Simulation summary

- galena (PbS) in Fm-3m: r²SCAN+rVV10 vibrational free energy (50 K) 19 meV/atom, vibrational free energy (100 K) 11 meV/atom, vibrational free energy (200 K) -18 meV/atom, vibrational free energy (298 K) -60 meV/atom, vibrational free energy (600 K) -230 meV/atom, vibrational free energy (1000 K) -517 meV/atom
- manganese dihydrogen diphosphate in C2/c, no. 15: r²SCAN+U vibrational free energy (50 K) 128 meV/atom, vibrational free energy (100 K) 127 meV/atom, vibrational free energy (200 K) 120 meV/atom, vibrational free energy (298 K) 107 meV/atom, vibrational free energy (600 K) 41 meV/atom, vibrational free energy (1000 K) -92 meV/atom
- BaTaF7 in P21/m, no. 11: r²SCAN vibrational free energy (50 K) 51 meV/atom, vibrational free energy (100 K) 48 meV/atom, vibrational free energy (200 K) 33 meV/atom, vibrational free energy (298 K) 9 meV/atom, vibrational free energy (600 K) -102 meV/atom, vibrational free energy (1000 K) -306 meV/atom
- SrAuO2 in C2/m, no. 12: r²SCAN vibrational free energy (50 K) 48 meV/atom, vibrational free energy (100 K) 44 meV/atom, vibrational free energy (200 K) 28 meV/atom, vibrational free energy (298 K) 4 meV/atom, vibrational free energy (600 K) -112 meV/atom, vibrational free energy (1000 K) -323 meV/atom
- SrCaCoF7 in Pnma, no. 62: r²SCAN+U vibrational free energy (50 K) 47 meV/atom, vibrational free energy (100 K) 45 meV/atom, vibrational free energy (200 K) 32 meV/atom, vibrational free energy (298 K) 9 meV/atom, vibrational free energy (600 K) -99 meV/atom, vibrational free energy (1000 K) -301 meV/atom
- Na4OsH6 in R-3c, no. 167: r²SCAN vibrational free energy (50 K) 116 meV/atom, vibrational free energy (100 K) 114 meV/atom, vibrational free energy (200 K) 104 meV/atom, vibrational free energy (298 K) 88 meV/atom, vibrational free energy (600 K) 11 meV/atom, vibrational free energy (1000 K) -138 meV/atom
- tetragonal yttrium oxyfluoride in P4/nmm, no. 129: r²SCAN vibrational free energy (50 K) 55 meV/atom, vibrational free energy (100 K) 54 meV/atom, vibrational free energy (200 K) 44 meV/atom, vibrational free energy (298 K) 25 meV/atom, vibrational free energy (600 K) -69 meV/atom, vibrational free energy (1000 K) -252 meV/atom
- Be2Si2AsP3 in C2: r²SCAN vibrational free energy (50 K) 67 meV/atom, vibrational free energy (100 K) 66 meV/atom, vibrational free energy (200 K) 59 meV/atom, vibrational free energy (298 K) 44 meV/atom, vibrational free energy (600 K) -37 meV/atom, vibrational free energy (1000 K) -199 meV/atom
- Cu2HgSiTe2Se2 in Fmm2: r²SCAN+rVV10 vibrational free energy (50 K) 26 meV/atom, vibrational free energy (100 K) 19 meV/atom, vibrational free energy (200 K) -7 meV/atom, vibrational free energy (298 K) -43 meV/atom, vibrational free energy (600 K) -199 meV/atom, vibrational free energy (1000 K) -465 meV/atom
- TaAs in I41md: r²SCAN vibrational free energy (50 K) 34 meV/atom, vibrational free energy (100 K) 31 meV/atom, vibrational free energy (200 K) 15 meV/atom, vibrational free energy (298 K) -12 meV/atom, vibrational free energy (600 K) -136 meV/atom, vibrational free energy (1000 K) -360 meV/atom
- NiN2Se2 in C2/m, no. 12: r²SCAN+rVV10 vibrational free energy (50 K) 55 meV/atom, vibrational free energy (100 K) 50 meV/atom, vibrational free energy (200 K) 28 meV/atom, vibrational free energy (600 K) -142 meV/atom, vibrational free energy (1000 K) -381 meV/atom
- BaLa2WO7 in P21/c, no. 14: r²SCAN vibrational free energy (50 K) 56 meV/atom, vibrational free energy (100 K) 54 meV/atom, vibrational free energy (200 K) 41 meV/atom, vibrational free energy (298 K) 20 meV/atom, vibrational free energy (600 K) -81 meV/atom, vibrational free energy (1000 K) -273 meV/atom
- SrAgAs in P-62m, no. 189: r²SCAN vibrational free energy (50 K) 19 meV/atom, vibrational free energy (100 K) 12 meV/atom, vibrational free energy (200 K) -16 meV/atom, vibrational free energy (298 K) -56 meV/atom, vibrational free energy (600 K) -222 meV/atom, vibrational free energy (1000 K) -503 meV/atom
- ZnC4O4·2H2O in C2/c, no. 15: r²SCAN vibrational free energy (50 K) 162 meV/atom, vibrational free energy (100 K) 161 meV/atom, vibrational free energy (200 K) 153 meV/atom, vibrational free energy (298 K) 140 meV/atom, vibrational free energy (600 K) 74 meV/atom, vibrational free energy (1000 K) -57 meV/atom
- BaAl2Ti2O8 in P-3: r²SCAN vibrational free energy (50 K) 76 meV/atom, vibrational free energy (100 K) 74 meV/atom, vibrational free energy (200 K) 64 meV/atom, vibrational free energy (298 K) 47 meV/atom, vibrational free energy (600 K) -38 meV/atom, vibrational free energy (1000 K) -205 meV/atom
- Sr2DyRuO6 in P21/c: r²SCAN vibrational free energy (50 K) 56 meV/atom, vibrational free energy (100 K) 54 meV/atom, vibrational free energy (200 K) 42 meV/atom, vibrational free energy (298 K) 22 meV/atom, vibrational free energy (600 K) -78 meV/atom, vibrational free energy (1000 K) -267 meV/atom
- Tl2Mn(SO4)2·6H2O in P21/c: r²SCAN+U+rVV10 vibrational free energy (50 K) 168 meV/atom, vibrational free energy (100 K) 165 meV/atom, vibrational free energy (200 K) 155 meV/atom, vibrational free energy (298 K) 139 meV/atom, vibrational free energy (600 K) 65 meV/atom, vibrational free energy (1000 K) -77 meV/atom
- BaMnSi2S6 in C2/c: r²SCAN vibrational free energy (50 K) 44 meV/atom, vibrational free energy (100 K) 41 meV/atom, vibrational free energy (200 K) 25 meV/atom, vibrational free energy (298 K) 0.0 meV/atom, vibrational free energy (600 K) -117 meV/atom, vibrational free energy (1000 K) -330 meV/atom
- Na2S4O6·2H2O in C2, no. 5: r²SCAN vibrational free energy (50 K) 128 meV/atom, vibrational free energy (100 K) 126 meV/atom, vibrational free energy (200 K) 115 meV/atom, vibrational free energy (298 K) 97 meV/atom, vibrational free energy (600 K) 13 meV/atom, vibrational free energy (1000 K) -148 meV/atom
- SnW2O8 in P2/c, no. 13: r²SCAN vibrational free energy (50 K) 76 meV/atom, vibrational free energy (100 K) 75 meV/atom, vibrational free energy (200 K) 67 meV/atom, vibrational free energy (298 K) 51 meV/atom, vibrational free energy (600 K) -29 meV/atom, vibrational free energy (1000 K) -190 meV/atom
- CaTe2O5 in Pbcn, no. 60: r²SCAN vibrational free energy (50 K) 59 meV/atom, vibrational free energy (100 K) 56 meV/atom, vibrational free energy (200 K) 43 meV/atom, vibrational free energy (298 K) 21 meV/atom, vibrational free energy (600 K) -83 meV/atom, vibrational free energy (1000 K) -277 meV/atom
- skutterudite iridium triantimonide: r²SCAN vibrational free energy (50 K) 27 meV/atom, vibrational free energy (100 K) 23 meV/atom, vibrational free energy (200 K) 2 meV/atom, vibrational free energy (298 K) -30 meV/atom, vibrational free energy (600 K) -171 meV/atom, vibrational free energy (1000 K) -418 meV/atom
- BaLaAgSe2S in Cmcm, no. 63: r²SCAN+rVV10 vibrational free energy (50 K) 22 meV/atom, vibrational free energy (100 K) 16 meV/atom, vibrational free energy (200 K) -10 meV/atom, vibrational free energy (298 K) -47 meV/atom, vibrational free energy (600 K) -205 meV/atom, vibrational free energy (1000 K) -474 meV/atom
- zinc gallium selenide in P-42m, no. 111: r²SCAN vibrational free energy (50 K) 29 meV/atom, vibrational free energy (100 K) 24 meV/atom, vibrational free energy (200 K) 4 meV/atom, vibrational free energy (298 K) -28 meV/atom, vibrational free energy (600 K) -169 meV/atom, vibrational free energy (1000 K) -414 meV/atom